DFT results

1. monoclinic Na3Cd2RuO6 (C2/m): r2SCAN meta-GGA spacing between the uppermost valence band and the next one of like spin 0.04 eV